Computed values

1. MoSTe [P-3m1]: PET-OMAD-S+D3(BJ) (machine-learned potential) volume of the unit cell (6 atoms) 116.4 Å³, volume per atom 19.40 Å³
2. InFeRuV [F-43m]: LAK (remark: doubtful: a missing or small moment may come from starting with too little spin, or none) volume of the unit cell (Z = 4) 233.7 Å³
3. γ-cesium lead iodide: optB86b-vdW volume of the unit cell (Z = 4) 930.0 Å³
4. AcUPO2 [Cmcm]: r2SCAN meta-GGA volume of the unit cell (20 atoms) 386.2 Å³